## Sc3MgIn2 [C2/m], (310) surface, ending in Sc3MgIn2 over Sc3MgIn2
r²SCAN results
azimuthally averaged tensile surface stress: 0.8 N/m

## K2AsOF5 [I4mm, no. 107]
r²SCAN results
mean Bader charge on potassium atoms: 0.91 e
mean Bader charge on arsenic atoms: 3.07 e
mean Bader charge on oxygen atoms: -1.23 e
mean Bader charge on fluorine atoms: -0.73 e